First-principles data

1. Co₂GeP in P2₁/c: r2SCAN EFG Vzz (Ge) 8.27 ×10²¹ V/m², EFG asymmetry parameter η at the Ge site 0.88, magnitude of CQ(Ge) 39.2 MHz, highest zero-field quadrupole resonance frequency of the Ge nuclei 6.11 MHz, EFG Vzz (P) -4.38 ×10²¹ V/m², EFG asymmetry parameter η at the P site 0.10
2. Pt₅W in Cmmm: r2SCAN EFG Vzz (W) 1.39 ×10²¹ V/m²
3. Mg₂Na₃NpO₆ in C2/m: r2SCAN+U EFG Vzz (Mg) 0.52 ×10²¹ V/m², EFG asymmetry parameter η at the Mg site 0.51, magnitude of CQ(Mg) 2.51 MHz, highest zero-field quadrupole resonance frequency of the Mg nuclei 0.719 MHz
4. LaPd₂Zn₂ in C2/m: r2SCAN EFG Vzz (La) -9.98 ×10²¹ V/m², EFG asymmetry parameter η at the La site 0.18, magnitude of CQ(La) 49.7 MHz, highest zero-field quadrupole resonance frequency of the La nuclei 10.6 MHz, EFG Vzz (Pd) 10.1 ×10²¹ V/m², EFG asymmetry parameter η at the Pd site 0.18
5. AgPuRbS₃ in Cmcm: r2SCAN+rVV10 EFG Vzz (Rb) 2.49 ×10²¹ V/m², EFG asymmetry parameter η at the Rb site 0.06, magnitude of CQ(Rb) 8.04 MHz, highest zero-field quadrupole resonance frequency of the Rb nuclei 4.02 MHz, EFG Vzz (Ag) -4.51 ×10²¹ V/m², EFG asymmetry parameter η at the Ag site 0.17
6. I₄Na₂Sr in Imma: r2SCAN+rVV10 EFG Vzz (Sr) -1.85 ×10²¹ V/m², EFG asymmetry parameter η at the Sr site 0.58, magnitude of CQ(Sr) 13.7 MHz, highest zero-field quadrupole resonance frequency of the Sr nuclei 2.21 MHz
7. S₃SiY in P2₁/c: r2SCAN EFG Vzz (Y) -5.00 ×10²¹ V/m², EFG asymmetry parameter η at the Y site 0.82, EFG Vzz (Si) -3.56 ×10²¹ V/m², EFG asymmetry parameter η at the Si site 0.33
8. GaNScY₂ in P4/mmm: r2SCAN EFG Vzz (Ga) -2.96 ×10²¹ V/m², EFG asymmetry parameter η at the Ga site 0.00, magnitude of CQ(Ga) 12.2 MHz, highest zero-field quadrupole resonance frequency of the Ga nuclei 6.12 MHz, EFG Vzz (N) 0.09 ×10²¹ V/m², EFG asymmetry parameter η at the N site 0.00
9. Au₃Ta in P-6m2: r2SCAN EFG Vzz (Ta) 13.0 ×10²¹ V/m², EFG asymmetry parameter η at the Ta site 0.00, magnitude of CQ(Ta) 997 MHz, highest zero-field quadrupole resonance frequency of the Ta nuclei 214 MHz
10. Li₃MnN₂ in Cmcm: r2SCAN EFG Vzz (Mn) 4.54 ×10²¹ V/m², EFG asymmetry parameter η at the Mn site 0.11, magnitude of CQ(Mn) 36.2 MHz, highest zero-field quadrupole resonance frequency of the Mn nuclei 10.8 MHz
11. C₂₀H₃₂Cl₂CuN₄O₁₂ in P-1: r2SCAN+rVV10 EFG Vzz (Cu) -19.7 ×10²¹ V/m², EFG asymmetry parameter η at the Cu site 0.28, magnitude of CQ(Cu) 105 MHz, highest zero-field quadrupole resonance frequency of the Cu nuclei 53.0 MHz, EFG Vzz (Cl) -2.27 ×10²¹ V/m², EFG asymmetry parameter η at the Cl site 0.35
12. BiNiO₆Pa in P312: r2SCAN+U EFG Vzz (Bi) 6.59 ×10²¹ V/m², EFG asymmetry parameter η at the Bi site 0.00, magnitude of CQ(Bi) 67.3 MHz, highest zero-field quadrupole resonance frequency of the Bi nuclei 11.2 MHz, EFG Vzz (Ni) 0.172 ×10²¹ V/m², EFG asymmetry parameter η at the Ni site 0.01
13. CaPd₅Si₂ in Immm: r2SCAN EFG Vzz (Ca) -1.07 ×10²¹ V/m², EFG asymmetry parameter η at the Ca site 0.97, magnitude of CQ(Ca) 1.06 MHz, highest zero-field quadrupole resonance frequency of the Ca nuclei 0.204 MHz, EFG Vzz (Si) 3.27 ×10²¹ V/m², EFG asymmetry parameter η at the Si site 0.13
14. F₅FrPb₂ in I4/mmm: r2SCAN+rVV10 EFG Vzz (Fr) 3.38 ×10²¹ V/m², EFG asymmetry parameter η at the Fr site 0.00, EFG Vzz (Pb) 2.00 ×10²¹ V/m², EFG asymmetry parameter η at the Pb site 0.00
15. Hf₂LiNa₃O₆ in C2/m: r2SCAN EFG Vzz (Li) 0.028 ×10²¹ V/m², EFG asymmetry parameter η at the Li site 0.14, magnitude of CQ(Li) 0.027 MHz, highest zero-field quadrupole resonance frequency of the Li nuclei 0.014 MHz, EFG Vzz (Hf) 10.1 ×10²¹ V/m², EFG asymmetry parameter η at the Hf site 0.08
16. Mg₂NbPt₉ in P4/mmm: r2SCAN EFG Vzz (Mg) 0.10 ×10²¹ V/m², EFG asymmetry parameter η at the Mg site 0.00, magnitude of CQ(Mg) 0.465 MHz, highest zero-field quadrupole resonance frequency of the Mg nuclei 0.139 MHz, EFG Vzz (Nb) -0.86 ×10²¹ V/m², EFG asymmetry parameter η at the Nb site 0.00